tetragonal SrZnBi2 (space group I4/mmm), (100) face | r2SCAN+rVV10 | E_surf: 0.63 J/m^2
YHfPd2 (space group R-3m) | r2SCAN | density of states at the Fermi level: 0.70 per eV per atom
monoclinic SrY2Si2S8 (space group Cc), conduction electrons | r2SCAN with spin–orbit coupling | Seebeck coefficient at 900 K and a carrier concentration of 1e+18 cm⁻³: -767 μV K⁻¹ | Seebeck coefficient at 900 K and a carrier concentration of 1e+19 cm⁻³: -569 μV K⁻¹ | Seebeck coefficient at 900 K and a carrier concentration of 1e+20 cm⁻³: -370 μV K⁻¹ | Seebeck coefficient at 900 K and a carrier concentration of 1e+21 cm⁻³: -170 μV K⁻¹
rhombohedral In4NP3 (space group R3m) | PET-OMAD-S (machine-learned potential) | volume per atom: 22.8 Å³/atom
orthorhombic Sr2YAlS5 (space group Cmc2_1) | r2SCAN with spin–orbit coupling | electronic band gap at the r2SCAN+SOC level: 2.56 eV
rhombohedral Pd2AuIn4 (space group R-3m) | r2SCAN | DOS at the Fermi level (SOC included): 0.40 per eV per atom
tetragonal VAlAsO (space group P4/nmm) | r2SCAN | unscreened Drude plasma frequency ħω_p: 2.94 eV | minimum unscreened plasma energy over polarizations: 1.50 eV | energy of the lowest plasmon mode: 7.19 eV | solar-weighted absorptance of an optically thick sample: 57 % | visible light transmittance of a 10 nm film: 21 % | width of the hyperbolic frequency range: 0.21 eV
hexagonal LaPt6Ge3Si (space group P-6m2) | r2SCAN | average interband dielectric loss factor ε″ over the 800–2500 nm band: 37
Sr3Cu2P4 (space group C2/m) | r2SCAN | optical dielectric constant (real part, 633 nm): 7.1 | ε_2 at 633 nm: 9.5
film of Re(0001) on ZrMo2(111) | r2SCAN+rVV10 | ideal work of separation (W_sep): 5.41 J/m^2 | shortest interfacial contact distance: 2.58 Å | contact potential: 0.505 eV
MgGa2Al2 (space group C2/c) | r2SCAN | theoretical E_g: 0.00 eV
monoclinic NaLi(NO3)2 (space group C2/c) | r2SCAN | distance to the convex hull: 30 meV per atom | E_coh: 3.91 eV per atom | theoretical density: 2.28 g cm⁻³
monoclinic Ca2PdGa2 (space group C2/m) | r2SCAN | shortest Ga–Ga bond length: 2.54 Å | shortest Pd–Ga distance: 2.56 Å | shortest Ca–Pd distance: 3.07 Å | shortest Ca–Ga distance: 3.09 Å
rhombohedral Mg3SnBr8 (space group R-3m) | r2SCAN+rVV10 shifted to the HSE06 gap | n_o(589 nm): 2.07 | refractive index n_c at 589 nm: 2.00
tetragonal V5W4Ru (space group P4/mmm) | r2SCAN | elastic constant C11: 432 GPa | elastic constant C12: 190 GPa | elastic constant C13: 172 GPa | elastic constant C33: 443 GPa | elastic constant C44: 68.0 GPa | elastic constant C66: 70.1 GPa
orthorhombic Ba3SiBr2 (space group Immm) | r2SCAN+rVV10 | reflectance at a wavelength of 450 nm: 24 % | reflectance at a wavelength of 550 nm: 25 % | reflectance at a wavelength of 633 nm: 23 % | reflectance at a wavelength of 650 nm: 23 %